[r2SCAN] Li2PuSe3 in C2/m: sizes of spin moments (with spin-orbit coupling, Pu) = 3.98 μB
[r2SCAN] Ni2IrSi in P4/mmm: permittivity at 633 nm (ε1) = -1.6, permittivity at 633 nm (ε2) = 35